With r2SCAN, we obtain for EuGeN2 (I-42d) a formation energy of -0.7 eV per atom.
With r2SCAN, we obtain for Cs2Rb3OsO6 (C2/m) a formation energy of -1.5 eV per atom.
Calculations on CdV2(P2O7)2 (P-1) with r2SCAN+U yield a vibrational free energy (50 K) of 94 meV/atom, a vibrational free energy (100 K) of 92 meV/atom, a vibrational free energy (200 K) of 85 meV/atom, a vibrational free energy (298 K) of 71 meV/atom, a vibrational free energy (600 K) of -2 meV/atom and a vibrational free energy (1000 K) of -149 meV/atom.
With r2SCAN+rVV10, we obtain for the lanthanum nitride La4N3 (R-3m) a magnetisation of 0.035 T and a spin polarisation at Fermi level of -25 %.
With r2SCAN, we obtain for K2Sn(OH)6 (R-3) a highest polar longitudinal frequency of 3566 cm-1.
With r2SCAN+rVV10, we obtain for the thallium copper iron telluride Tl2Cu3FeTe4 (C222) an energy above hull of 2 meV/atom, a cohesive energy of 3.39 eV/atom, a density of 7.77 g/cm³ and a formation energy with spin-orbit coupling of -0.150 eV/atom.
Calculations on Co6CAs2 (P-31m) (P = 10 GPa) with PBEsol yield a lattice constant a of 4.444 Å, a lattice constant c of 5.701 Å, a density of 8.779 g/cm³, a mean distance to the nearest neighbour of 1.950 Å and a mean distance from the Co site to its first shell of neighbours of 1.841 Å.
With r2SCAN+rVV10, we obtain for the (111) surface of HgMoO4 (C2/c) a surface semilocal ionisation energy of 7.57 eV and a surface semilocal electron affinity of 5.06 eV.
Calculations on intermetallic Ba2Zn4Al3Sn (P-4m2) with r2SCAN yield a states at the Fermi level of 0.40 per eV per atom.
Calculations on chalcopyrite-type BeSiP2 with Boltzmann equation in the hybrid HSE06 yield a share of the lattice thermal conductivity that is tunnelling between modes at 300 K by the Boltzmann equation in HSE06 of 0.39 %, a ratio of the best direction's lattice thermal conductivity to the worst's at 300 K by the Boltzmann equation in HSE06 of 1.05, a lattice thermal conductivity in its worst direction at 300 K by the Boltzmann equation in HSE06 of 136.34 W/(m K), a mean width of the phonons, as a share of their frequency, at 300 K by the Boltzmann equation in HSE06 of 0.22 % and a mean lattice thermal conductivity in HSE06 at 300 K of 138.65 W/(m K).
With r2SCAN, we obtain for intermetallic SrCaZnSn (F-43m) a plasma frequency of 0.53 eV, a rms Fermi velocity of 3.04 ×10⁵ m/s and a resistivity times mean free path of 604 ×10⁻¹⁶ Ω m².
Calculations on a C dopant on a P site in Hg2Ge2AsP3 (C2) (Wyckoff position 2b at (0, 0.27, 0.5)) with r2SCAN with HSE06 band edges yield a transition level above valence band (0/-1) of 0.01 eV and a transition level below conduction band (0/-1) of 0.48 eV.
With PBEsol, we obtain for BaB2GeO6 (R-3) (remark: doubtful) a hole mass (harmonic mean over directions) of 2.311 m_e.
With r2SCAN+rVV10 shifted to the HSE06 gap, we obtain for Y2MgSe4 (Pnma) a refractive index at 589 nm (along a) of 2.53, a refractive index at 589 nm (along b) of 2.55 and a refractive index at 589 nm (along c) of 2.51.
Calculations on the calcium nickel iridium silicide Ca2Ni3IrSi4 (P-4m2) with r2SCAN yield a states at Fermi level with spin-orbit coupling of 0.36 per eV per atom and a cohesive energy with spin-orbit coupling of 5.02 eV/atom.
Calculations on double perovskite Ba2GdSbO6 with DD-r2SCANH yield a net magnetic moment of 0.7 μB per atom.
With SOGGA, we obtain for NaSO4 (001) (P-1) (thickness t = 17.3 Å) (remark: doubtful: it includes the strain energy of another functional's geometry) a surface energy of 0.2 J/m².
With PBEsol+DMFT, we obtain for the molybdenum zirconium titanium selenide MoZrTiSe6 (Cm) a largest lasting moment of a d shell in the paramagnet of 0.652 μB, a largest instantaneous moment of a d shell of 1.926 μB and a mass enhancement of the quasiparticles of 1.357.
Calculations on CuTeSe2 (Cm) with r2SCAN+rVV10 yield a formation energy of 0.0 eV per atom.
Calculations on MnFeSi (Pnma) (elements: metals) with r2SCAN yield an energy of the cheapest swap of two unlike atoms of 0.50 eV.
Calculations on HoYO2Te (P21/m) with r2SCAN shifted to the HSE06 gap yield a refractive index at long wavelengths of 2.36, an electronic permittivity of 5.58, a refractive index at 589 nm of 2.49, a birefringence at long wavelengths of 0.131, a birefringence at 589 nm of 0.177 and a Abbe number of 14.
With r2SCAN, we obtain for intermetallic Sc2RuNi (P4/mmm) a Drude plasma energy (mean over directions) of 4.317 eV, a Drude plasma energy (in the basal plane) of 3.929 eV, a Drude plasma energy (along c) of 5.005 eV, a resistivity times mean free path, ρλ (mean over directions) of 16.39 10⁻¹⁶ Ω m², a resistivity times mean free path, ρλ (in the basal plane) of 18.09 10⁻¹⁶ Ω m² and a resistivity times mean free path, ρλ (along c) of 13.80 10⁻¹⁶ Ω m².
With r2SCAN+rVV10 with HSE06 band edges, we obtain for an O dopant on an As site in In2AsP (P-4m2) a unpaired electrons (charge +1) of 0.00 and a unpaired electrons (charge 0) of 1.
With r2SCAN+rVV10, we obtain for the (010) facet of barium aluminum selenide Ba3Al2Se6 (C2/c) (Ba termination above 2 Se) a surface energy of 0.5 J/m².